DFT results

tetragonal HfBiSb (P4/nmm), 1 + 1 superlattice
functional: PBEsol
remark: doubtful
elastic modulus C12: 93.31 GPa

hexagonal U₂Mn (P6/mmm)
functional: PBEsol
elastic modulus C12: 187.3 GPa
elastic modulus C13: 45.50 GPa
elastic modulus C33: 402.5 GPa
elastic modulus C44: 123.2 GPa
maximum local spin moment: 1.506 μ_B
Poisson's ratio (Voigt–Reuss–Hill average): 0.239

cubic MgVRh₂ (Fm-3m)
functional: r2SCAN
elastic modulus C12: 175.1 GPa
elastic modulus C44: 60.01 GPa
maximum local spin moment: 0.852 μ_B
Poisson's ratio (Voigt–Reuss–Hill average): 0.415
polycrystalline longitudinal sound velocity: 5.233 km s⁻¹
aggregate shear-wave velocity VS: 1.998 km s⁻¹